Simulation summary

GeIrLa (#109), element: Ge; a learned potential, harmonic, at constant volume, on a structure that the potential relaxed and DFT didn't; harmonic heat capacity at 298 K by a learned potential 72.0 J/(mol K)
Br3Cl2Ho5O5 (#85); a learned potential, harmonic, at constant volume, on a structure that the potential relaxed and DFT didn't; harmonic heat capacity at 298 K by a learned potential 322 J/(mol K)
AlLa (#221); a learned potential, harmonic, at constant volume, on a structure that the potential relaxed and DFT didn't; harmonic heat capacity at 298 K by a learned potential 47.4 J/(mol K)
titanium cobalt antimonide (TiCoSb) (#216), element: Sb, at: X; a learned potential, harmonic, at constant volume, on a structure that the potential relaxed and DFT didn't; harmonic heat capacity at 298 K by a learned potential 68.1 J/(mol K)
cesium selenide (Cs2Se) (#225); a learned potential, harmonic, at constant volume, on a structure that the potential relaxed and DFT didn't; harmonic heat capacity at 298 K by a learned potential 74.1 J/(mol K) [observed: Cs2Se (phase not stated): heat capacity = 76 J/(mol K) (298.15 K)]
LiCoP (P4/nmm); a learned potential, harmonic, at constant volume, on a structure that the potential relaxed and DFT didn't; harmonic heat capacity at 298 K by a learned potential 63.6 J/(mol K)
NaNi3O6 (#12); a learned potential, harmonic, at constant volume, on a structure that the potential relaxed and DFT didn't; harmonic heat capacity at 298 K by a learned potential 175 J/(mol K)
CeO6U2 (#2); PET-OMat, harmonic, at constant volume, on a structure that the potential relaxed and DFT didn't; harmonic heat capacity at 298 K by a learned potential 189.9 J/(mol K)
In2LiMoZr2 (#123); a learned potential, harmonic, at constant volume, on a structure that the potential relaxed and DFT didn't; harmonic heat capacity at 298 K by a learned potential 140.4 J/(mol K)
Na2O3Sn2 (#199), element: Na; a learned potential, harmonic, at constant volume, on a structure that the potential relaxed and DFT didn't; harmonic heat capacity at 298 K by a learned potential 154.0 J/(mol K)
Li2MgAu3 (P-3m1), element: Au; a learned potential, harmonic, at constant volume, on a structure that the potential relaxed and DFT didn't; harmonic heat capacity at 298 K by a learned potential 135.0 J/(mol K)
Al2Ir (#225); a learned potential, harmonic, at constant volume, on a structure that the potential relaxed and DFT didn't; harmonic heat capacity at 298 K by a learned potential 67.5 J/(mol K)